Q: What does DFT-r2SCAN give for MgPd2Zn2Ga2 (R-3m, no. 166)?
A: The density of states at the Fermi energy is 0.22 per eV per atom.

Task: estimate the MS2 result for Mn3HgSe2Te2 (P3m1) (remark: not the ground state).
Answer: largest local magnetic moment (spin contribution) 4.456 Bohr magnetons

Task: estimate the DFT-r2SCAN result for Co5RuGe2Si (Amm2, no. 38).
Answer: DOS within ~0.4 eV of EF 0.729 states/eV per atom, spin polarisation in the vicinity of the Fermi level -60.87 %, largest local magnetic moment (spin contribution) 1.593 Bohr magnetons and ΔE_mix vs. P-62m Ru6Ge2Si and P-62m Co6Ge2Si -19.91 meV per atom

Task: estimate the DFT-r2SCAN result for RbNbTe2 (P-6m2, no. 187).
Answer: mh* (Fröhlich model) 0.69 m₀ and electron effective mass in the Fröhlich model 0.75 m₀